r2SCAN+rVV10 predicts that P42/mnm IrO2(110) on Pmn21 Cu2CdSiS4(110) (remark: this method failed a lab check: work of separation) has an interfacial work of separation of 1.05 J m-2.

r2SCAN+rVV10 gives a film of TmTl(100) on monoclinic Ga2O3(100) (remark: this method failed a lab check: work of separation) an interfacial work of separation of 3.10 J m-2.

r2SCAN+rVV10 gives a film of NiSi2(110) on RbI(110), fit 3 (remark: this method failed a lab check: work of separation) an interfacial work of separation of 0.388 J m-2.

r2SCAN+rVV10 gives a film of TaNi3(010) on InP(110) (remark: this method failed a lab check: work of separation) an interfacial work of separation of 3.11 J m-2.

r2SCAN+rVV10 gives a film of NaInSe2(01-12) on Sm2O2Te(102), fit 2 an interfacial work of separation of 0.539 J m-2, a shortest film–substrate distance of 2.99 Å and an interface dipole potential of 1.13 eV.

r2SCAN+rVV10 predicts that a film of CaO(100) on In2Ge2O7(110), fit 2 has an interfacial work of separation of 1.30 J m-2, a shortest film–substrate distance of 2.21 Å and an interface dipole potential of -2.46 eV.

r2SCAN+rVV10 gives a film of MgAl2O4(111) on Ca2SnO4(010) an interfacial work of separation of 2.85 J m-2, a shortest film–substrate distance of 1.69 Å and an interface dipole potential of -1.85 eV.

r2SCAN+rVV10 gives a film of hexagonal C(0001) on InOF(100) (remark: this method failed a lab check: work of separation) an interfacial work of separation of 0.33 J m-2.